Simulation summary

r2SCAN+rVV10 run on Cl6 Fr1 I1 (space group R-3m, No. 166) finished: bulk-to-shear modulus ratio = 2.40, longitudinal speed of sound = 2.41 km s⁻¹, shear wave velocity = 1.25 km s⁻¹, Debye sound velocity v_D = 1.40 km s⁻¹, Debye temperature θ_D = 131 K, κ_L,min = 0.27 W m-1 K-1
r2SCAN+U run on CoTi(PO4)2 (space group P-1) finished: bulk-to-shear modulus ratio = 1.27, longitudinal speed of sound = 5.91 km s⁻¹, shear wave velocity = 3.66 km s⁻¹, Debye sound velocity v_D = 4.04 km s⁻¹, Debye temperature θ_D = 531 K, κ_L,min = 1.4 W m-1 K-1
r2SCAN+U run on Bi5 Co1 Fe4 O15 (space group P1, No. 1) finished: bulk-to-shear modulus ratio = 2.54, longitudinal speed of sound = 3.92 km s⁻¹, shear wave velocity = 1.99 km s⁻¹, Debye sound velocity v_D = 2.23 km s⁻¹, Debye temperature θ_D = 279 K, κ_L,min = 0.77 W m-1 K-1
DFT (r2SCAN) run on Mn2 Si2 Sm1 (space group I4/mmm, No. 139) (remark: metallic, and in good metals electrons carry most of the heat) finished: bulk-to-shear modulus ratio = 1.35, longitudinal speed of sound = 5.54 km s⁻¹, shear wave velocity = 3.38 km s⁻¹, Debye sound velocity v_D = 3.74 km s⁻¹, Debye temperature θ_D = 430 K, κ_L,min = 1.0 W m-1 K-1
DFT (r2SCAN) run on Co2 Hf1 Ta3 (space group Fmm2, No. 42) (remark: metallic, and in good metals electrons carry most of the heat) finished: bulk-to-shear modulus ratio = 3.49, longitudinal speed of sound = 4.44 km s⁻¹, shear wave velocity = 2.02 km s⁻¹, Debye sound velocity v_D = 2.28 km s⁻¹, Debye temperature θ_D = 271 K, κ_L,min = 0.75 W m-1 K-1
r2SCAN+rVV10 run on In4 S7 Sn1 (space group Pc, No. 7) finished: bulk-to-shear modulus ratio = 2.16, longitudinal speed of sound = 3.25 km s⁻¹, shear wave velocity = 1.74 km s⁻¹, Debye sound velocity v_D = 1.94 km s⁻¹, Debye temperature θ_D = 191 K, κ_L,min = 0.41 W m-1 K-1
r2SCAN+rVV10 run on In2GeTe6 (space group C2/c) finished: bulk-to-shear modulus ratio = 1.53, longitudinal speed of sound = 2.36 km s⁻¹, shear wave velocity = 1.39 km s⁻¹, Debye sound velocity v_D = 1.55 km s⁻¹, Debye temperature θ_D = 137 K, κ_L,min = 0.26 W m-1 K-1
DFT (r2SCAN) run on DyRuB2 (space group Pnma) (remark: metallic, and in good metals electrons carry most of the heat) finished: bulk-to-shear modulus ratio = 1.69, longitudinal speed of sound = 6.04 km s⁻¹, shear wave velocity = 3.48 km s⁻¹, Debye sound velocity v_D = 3.86 km s⁻¹, Debye temperature θ_D = 497 K, κ_L,min = 1.4 W m-1 K-1
DFT (r2SCAN) run on AlF3 (space group Cmcm) finished: bulk-to-shear modulus ratio = 0.75, longitudinal speed of sound = 7.00 km s⁻¹, shear wave velocity = 4.85 km s⁻¹, Debye sound velocity v_D = 5.28 km s⁻¹, Debye temperature θ_D = 683 K, κ_L,min = 1.8 W m-1 K-1
DFT (r2SCAN) run on Sc2SnO2 (space group I4/mmm) (remark: metallic, and in good metals electrons carry most of the heat) finished: bulk-to-shear modulus ratio = 2.44, longitudinal speed of sound = 5.15 km s⁻¹, shear wave velocity = 2.65 km s⁻¹, Debye sound velocity v_D = 2.97 km s⁻¹, Debye temperature θ_D = 343 K, κ_L,min = 0.88 W m-1 K-1
DFT (r2SCAN) run on Co1 Ir3 (space group P-6m2, No. 187) (remark: metallic, and in good metals electrons carry most of the heat) finished: bulk-to-shear modulus ratio = 2.09, longitudinal speed of sound = 5.24 km s⁻¹, shear wave velocity = 2.83 km s⁻¹, Debye sound velocity v_D = 3.16 km s⁻¹, Debye temperature θ_D = 395 K, κ_L,min = 1.1 W m-1 K-1
r2SCAN+rVV10 run on Se3 Sn1 Sr2 (space group C2/c, No. 15) finished: bulk-to-shear modulus ratio = 1.73, longitudinal speed of sound = 3.96 km s⁻¹, shear wave velocity = 2.26 km s⁻¹, Debye sound velocity v_D = 2.51 km s⁻¹, Debye temperature θ_D = 242 K, κ_L,min = 0.49 W m-1 K-1
DFT (r2SCAN) run on Au4 Ca2 Zn5 (space group Fmmm, No. 69) (remark: metallic, and in good metals electrons carry most of the heat) finished: bulk-to-shear modulus ratio = 2.89, longitudinal speed of sound = 3.63 km s⁻¹, shear wave velocity = 1.76 km s⁻¹, Debye sound velocity v_D = 1.98 km s⁻¹, Debye temperature θ_D = 220 K, κ_L,min = 0.55 W m-1 K-1
r2SCAN+rVV10 run on Ti2Te3 (space group P21/m) (remark: metallic, and in good metals electrons carry most of the heat) finished: bulk-to-shear modulus ratio = 1.56, longitudinal speed of sound = 3.85 km s⁻¹, shear wave velocity = 2.26 km s⁻¹, Debye sound velocity v_D = 2.51 km s⁻¹, Debye temperature θ_D = 254 K, κ_L,min = 0.54 W m-1 K-1
DFT (r2SCAN) run on Au1 N1 V2 (space group R-3m, No. 166) (remark: metallic, and in good metals electrons carry most of the heat) finished: bulk-to-shear modulus ratio = 1.93, longitudinal speed of sound = 5.61 km s⁻¹, shear wave velocity = 3.10 km s⁻¹, Debye sound velocity v_D = 3.46 km s⁻¹, Debye temperature θ_D = 445 K, κ_L,min = 1.2 W m-1 K-1
DFT (r2SCAN) run on Mn4 S2 Se3 (space group C2/m, No. 12) (remark: metallic, and in good metals electrons carry most of the heat) finished: bulk-to-shear modulus ratio = 1.79, longitudinal speed of sound = 4.54 km s⁻¹, shear wave velocity = 2.57 km s⁻¹, Debye sound velocity v_D = 2.86 km s⁻¹, Debye temperature θ_D = 314 K, κ_L,min = 0.74 W m-1 K-1
r2SCAN+rVV10 run on Al1 Ca3 Na3 Sb4 (space group P63mc, No. 186) finished: bulk-to-shear modulus ratio = 1.86, longitudinal speed of sound = 4.01 km s⁻¹, shear wave velocity = 2.25 km s⁻¹, Debye sound velocity v_D = 2.50 km s⁻¹, Debye temperature θ_D = 240 K, κ_L,min = 0.49 W m-1 K-1
DFT (r2SCAN) run on Co2 Sc1 Zr1 (space group P4/mmm, No. 123) (remark: metallic, and in good metals electrons carry most of the heat) finished: bulk-to-shear modulus ratio = 1.70, longitudinal speed of sound = 5.73 km s⁻¹, shear wave velocity = 3.29 km s⁻¹, Debye sound velocity v_D = 3.66 km s⁻¹, Debye temperature θ_D = 432 K, κ_L,min = 1.1 W m-1 K-1
DFT (r2SCAN) run on Ba1 Cd1 F1 P1 (space group P4/nmm, No. 129) finished: bulk-to-shear modulus ratio = 1.81, longitudinal speed of sound = 4.07 km s⁻¹, shear wave velocity = 2.30 km s⁻¹, Debye sound velocity v_D = 2.56 km s⁻¹, Debye temperature θ_D = 270 K, κ_L,min = 0.61 W m-1 K-1
DFT (r2SCAN) run on C2 Ca1 La1 Ni8 (space group P6/mmm, No. 191) (remark: metallic, and in good metals electrons carry most of the heat) finished: bulk-to-shear modulus ratio = 2.82, longitudinal speed of sound = 5.52 km s⁻¹, shear wave velocity = 2.71 km s⁻¹, Debye sound velocity v_D = 3.04 km s⁻¹, Debye temperature θ_D = 393 K, κ_L,min = 1.1 W m-1 K-1
DFT (r2SCAN) run on Ga1 Sr1 Zn1 (space group C2/m, No. 12) (remark: metallic, and in good metals electrons carry most of the heat) finished: bulk-to-shear modulus ratio = 1.54, longitudinal speed of sound = 3.93 km s⁻¹, shear wave velocity = 2.32 km s⁻¹, Debye sound velocity v_D = 2.57 km s⁻¹, Debye temperature θ_D = 267 K, κ_L,min = 0.58 W m-1 K-1
DFT (r2SCAN) run on Pd3 Zn8 (space group C2/m, No. 12) (remark: metallic, and in good metals electrons carry most of the heat) finished: bulk-to-shear modulus ratio = 3.40, longitudinal speed of sound = 4.50 km s⁻¹, shear wave velocity = 2.07 km s⁻¹, Debye sound velocity v_D = 2.33 km s⁻¹, Debye temperature θ_D = 289 K, κ_L,min = 0.83 W m-1 K-1
r2SCAN+rVV10 run on Hf1 Sb1 Te1 (space group Immm, No. 71) (remark: metallic, and in good metals electrons carry most of the heat) finished: bulk-to-shear modulus ratio = 1.51, longitudinal speed of sound = 4.11 km s⁻¹, shear wave velocity = 2.44 km s⁻¹, Debye sound velocity v_D = 2.70 km s⁻¹, Debye temperature θ_D = 275 K, κ_L,min = 0.58 W m-1 K-1
DFT (r2SCAN) run on Ni1 Pt4 V3 (space group Pmmm, No. 47) (remark: metallic, and in good metals electrons carry most of the heat) finished: bulk-to-shear modulus ratio = 1.85, longitudinal speed of sound = 5.04 km s⁻¹, shear wave velocity = 2.82 km s⁻¹, Debye sound velocity v_D = 3.14 km s⁻¹, Debye temperature θ_D = 388 K, κ_L,min = 1.0 W m-1 K-1